Simulation summary

DFT (r2SCAN) run on MnAl2Si in P63/mmc finished: chroma C* = 5, CIELAB L* = 68, a* = 2, colour coordinate b* = -4, smallest principal plasma frequency ħω_p = 1.90 eV, middle principal plasma frequency normalised by the highest = 0.74